{"compound": "Li3DyP2", "space_group": "P-3m1, No. 164", "method": "r²SCAN", "electron band mass [m_0]": 0.33}
{"compound": "Ti2Mn3Ge", "space_group": "P63/mmc", "system": "double counting: fixed, bands: pbesol, kelvin: 600", "method": "PBEsol+DMFT at 600 K with a fixed double counting", "magnetic-ion character at the poorer band edge in DMFT, set to 0 if gapless or if a wide band determines the gap [%]": 0.00}
{"compound": "InSbSe", "space_group": "Cm, No. 8", "system": "electrons", "method": "r²SCAN with spin–orbit coupling", "Seebeck coefficient at 900 K and a carrier concentration of 1e+18 cm⁻³ [uV/K]": -531, "Seebeck coefficient at 900 K and a carrier concentration of 1e+19 cm⁻³ [uV/K]": -340, "Seebeck coefficient at 900 K and a carrier concentration of 1e+20 cm⁻³ [uV/K]": -194, "Seebeck coefficient at 900 K and a carrier concentration of 1e+21 cm⁻³ [uV/K]": -107}
{"compound": "Sr2Ca6La", "space_group": "P-6m2, No. 187", "method": "r²SCAN", "net spin moment [μB per atom]": 0.00}
{"compound": "EuNiAl4Si2", "space_group": "P4/mmm, No. 123", "method": "r²SCAN", "mean net atomic charge of Eu from Bader analysis [e]": 1.27, "mean net atomic charge of Ni from Bader analysis [e]": -3.84, "mean net atomic charge of Al from Bader analysis [e]": 1.67, "mean net atomic charge of Si from Bader analysis [e]": -2.06}
{"compound": "Fr2KI3", "space_group": "P-3m1, No. 164", "system": "P-3m1 ordering, 33% unlike pairs", "method": "CAM-B3LYP", "theoretical band gap E_g [eV]": 7.11}
{"compound": "Y3Ir3Ga", "space_group": "Cmcm, No. 63", "method": "r²SCAN", "Drude plasma frequency [eV]": 2.83, "v_F,rms [×10⁵ m/s]": 3.44, "resistivity–mean free path product (ρλ) [×10⁻¹⁶ Ω m²]": 22.9, "minimum plasma frequency [eV]": 1.90, "maximum plasma frequency [eV]": 3.88, "ρλ product along the best axis [×10⁻¹⁶ Ω m²]": 13.6}
{"compound": "film of cubic TaC (100) on cubic ZnSe (110)", "method": "r²SCAN+rVV10", "remark": "this method failed a lab check: work of separation", "work of separation (WoS) [J/m2]": 0.604}